Cu2Mg2(PO4)2(OH)2·5H2O (space group C2/c) / r2SCAN+rVV10 / bulk modulus K 74 GPa
spinel tin nitride / GLLB-SC (remark: doubtful) / harmonic average of the effective mass of holes over crystal directions 1.340 mₑ
Ni3Ru2Ir4 (space group C2/m) / r2SCAN / Ni-3d N(E<sub>F</sub>) per eV per Ni atom 1.09 / Ru-4d N(E<sub>F</sub>) per eV per Ru atom 1.07 / Ir-5d N(E<sub>F</sub>) per eV per Ir atom 0.91
V<sub>5</sub>Ge (space group Cmmm) / r2SCAN / stiffness coefficient c<sub>11</sub> 259 GPa / stiffness coefficient c<sub>12</sub> 117 GPa / stiffness coefficient c<sub>13</sub> 131 GPa / stiffness coefficient c<sub>22</sub> 253 GPa / stiffness coefficient c<sub>23</sub> 121 GPa / stiffness coefficient c<sub>33</sub> 258 GPa
Al<sub>4</sub>CdSb<sub>4</sub>Se (space group R3m) / r2SCAN / ρ<sub>calc</sub> 4.455 g/cc / mean distance to the closest neighbouring atom 2.623 angstrom / length of lattice vector a 4.362 angstrom / unit cell dimension c 53.36 angstrom / average Al-site bond length (4 nearest neighbors) 2.655 angstrom
VO<sub>2</sub> (vanadium dioxide) (space group Pca2<sub>1</sub>), (100) face, outermost layer O, subsurface O and V, from the bulk band edges / HSE06 / CBM depth below vacuum 6.63 eV
cubic Mn<sub>7</sub>SrO<sub>12</sub> / r2SCAN+U / C<sub>abs</sub>/V of a small sphere in water (400–700 nm) 12 μm²/μm³ / C<sub>abs</sub>/V of a small sphere in water (700–1350 nm) 18 μm²/μm³
ZnNaP (space group P4/nmm) / r2SCAN / stiffness coefficient c<sub>11</sub> 116 GPa / stiffness coefficient c<sub>12</sub> 18.5 GPa / stiffness coefficient c<sub>13</sub> 24.3 GPa / stiffness coefficient c<sub>33</sub> 82.2 GPa / stiffness coefficient c<sub>44</sub> 28.0 GPa / stiffness coefficient c<sub>66</sub> 19.1 GPa
GaCdSbS (space group R3m), Ga vacancy (V<sub>Ga</sub>), defect formation energy minimized over growth conditions / r2SCAN+rVV10 with HSE06 band edges (remark: further charges may be stable) / formation energy at the VBM for charge state +1 2.70 eV / formation energy at the VBM for charge state 0 2.26 eV / formation energy at the VBM for charge state -1 2.29 eV / formation energy at the VBM for charge state -2 2.96 eV / formation energy at the VBM for charge state -3 4.01 eV
AgPtF6 (space group P-1) / r2SCAN / net magnetic moment μ 0.12 μB per atom
Ni<sub>2</sub>V<sub>4</sub>Y<sub>3</sub> (space group Fddd), u: 4.2, double counting: fixed, bands: pbesol, kelvin: 600 / PBEsol+DMFT at 600 K with U = 4.2 eV and a fixed double counting / share of the density of states projected onto magnetic ions at the poorer gap edge in dynamical mean-field theory (0 if there is no gap or a wide band sets it) 0.00 %
SiC<sub>2</sub>N<sub>4</sub> (space group Pn-3m), biaxially strained by +3.6% in the (111) plane, cell otherwise fixed / GW (G0W0@HSE06) (remark: doubtful: the step to a band edge, which was taken from another method's bands, may not hold here) / theoretical E<sub>g</sub> 6.84 eV
HfZrSe10 (space group Amm2) / r2SCAN+D3(BJ) / ρ<sub>calc</sub> 5.617 g/cc / mean distance to the closest neighbouring atom 2.540 angstrom / length of lattice vector a 12.33 angstrom / length of lattice vector b 3.693 angstrom / unit cell dimension c 13.75 angstrom / average nearest-neighbor distance around Zr (CN = 8) 2.738 angstrom
β-ZnPrPO (space group R-3m), electrons / r2SCAN + SOC / absolute Seebeck coefficient S(T = 600 K) at doping level N = 1e+18 cm⁻³ -690 uV/K / absolute Seebeck coefficient S(T = 600 K) at doping level N = 1e+19 cm⁻³ -492 uV/K / absolute Seebeck coefficient S(T = 600 K) at doping level N = 1e+20 cm⁻³ -295 uV/K / absolute Seebeck coefficient S(T = 600 K) at doping level N = 1e+21 cm⁻³ -110 uV/K
MnBaSbF (space group P4/nmm) / PBEsol+U / static dielectric constant ε<sub>0</sub> 14.8
Fd-3m HfW<sub>2</sub>(100) deposited on P6<sub>3</sub>mc GaN(11-20) / r2SCAN+rVV10 with HSE06 band edges (remark: this method failed a lab check: a barrier's change between two metals on one substrate) / Schottky barrier to the conduction band 1.13 eV / Schottky barrier to the valence band 2.07 eV
Li4Ni5Co3O16 (space group Cm) / r2SCAN+U / saturation magnetisation μ_0M_s 0.046 T
Sn<sub>2</sub>CuCa<sub>2</sub> (space group C2/m) / r2SCAN / principal component of the electric field gradient at the copper site 2.10 ×10²¹ V/m² / Cu-site field-gradient asymmetry parameter 0.41 / size of the Cu NMR quadrupolar coupling C<sub>Q</sub> 11.2 MHz / Cu NQR frequency ν<sub>NQR</sub> (highest line) 5.75 MHz
KDyC<sub>2</sub>O<sub>6</sub> (space group C2/c) / r2SCAN / highest polar longitudinal optical phonon frequency 1657 cm^-1
P4/mmm NbRu(101) on an I4/mmm Ba<sub>3</sub>In<sub>2</sub>O<sub>6</sub>(001) substrate / r2SCAN+rVV10 / minimum interfacial distance 1.89 angstrom / potential step due to the interface dipole 1.61 eV
Sr(OH)Cl (space group P63mc) / r2SCAN (remark: signs depend on the cell's orientation) / EO coefficient r33 -2.80 pm/V / EO coefficient r13 0.46 pm/V / EO coefficient r51 0.21 pm/V
Zr2AuZn6 (space group P-3m1) / r2SCAN / total DOS at the Fermi energy calculated with SOC 0.53 per eV per atom
Fm-3m Pt(111) on P-3m1 MgO2H2(0001) / r2SCAN+rVV10 (remark: this method failed a lab check: work of separation) / work of separation 0.522 J m-2
Ga<sub>3</sub>Cu<sub>2</sub> (space group C2/c) / r2SCAN / Cu-3d N(E<sub>F</sub>) per eV per Cu atom 0.11 / Ga-4s N(E<sub>F</sub>) per eV per Ga atom 0.12 / Ga-4p N(E<sub>F</sub>) per eV per Ga atom 0.26
PdMgTe (space group F-43m) / r2SCAN / mean atomic volume 21.4 A^3/atom
tetragonal barium titanate, As substitutional on O (As<sub>O</sub>), Wyck. 1b, frac. coords. 0.5 0.5 0.04 / r2SCAN with HSE06 band edges (remark: further charges may be stable; By its imaginary polar vibration the perfect crystal would distort at 0 K, and these numbers are for the undistorted form) / no. of unpaired electrons for defect charge +3 0.00 / no. of unpaired electrons for defect charge 0 1 / no. of unpaired electrons for defect charge -1 0.00
Ru<sub>4</sub>Zr<sub>5</sub>Sc (space group P4/mmm) / r2SCAN / bulk modulus K 131 GPa
Ti<sub>2</sub>B<sub>3</sub> (space group Cmcm) / r2SCAN / shear modulus of elasticity 236 GPa / Young's modulus of elasticity 534 GPa / Poisson coefficient 0.13 / ρ<sub>calc</sub> 4.56 g/cc / bulk modulus 239 GPa / universal anisotropy index A^U 0.12
La<sub>2</sub>C<sub>2</sub>Se (space group C2/c) / r2SCAN / g(E<sub>F</sub>) 0.27 per eV per atom
Al<sub>2</sub>InPAs<sub>2</sub> (space group I-4m2), at 3 gigapascals / PBEsol / lowest optical-branch frequency at the BZ center (negative for an imaginary mode) 57.59 cm^-1 / average κ<sub>L</sub> at 300 K 15.24 W m-1 K-1 / lattice thermal conductivity perpendicular to the c axis at 300 K 17.84 W m-1 K-1 / orientation-averaged phonon thermal conductivity at 300 K for isotopically pure material 15.26 W m-1 K-1
La<sub>3</sub>As<sub>2</sub>Te (space group P-3m1) / PBEsol + SOC / unscreened plasma energy ħω_pl 3.1 eV / rms Fermi velocity √⟨v_F²⟩ 0.62 ×10⁶ m/s / N_↑(E<sub>F</sub>) + N_↓(E<sub>F</sub>) 0.28 per eV per atom / total e–ph coupling constant 0.16 / transport electron-phonon coupling constant 0.19 / phonon energy at which the cumulative transport electron-phonon coupling reaches half its total 16 meV
Pnma NiSi(111) on an Immm Rb<sub>2</sub>PtS<sub>2</sub>(011) substrate / r2SCAN+rVV10 / minimum interfacial distance 2.23 angstrom / potential step due to the interface dipole 2.90 eV